ScPdIn2 (Cmcm, #63) by r²SCAN -> volume of the conventional unit cell (Z = 4) 328.6 Å³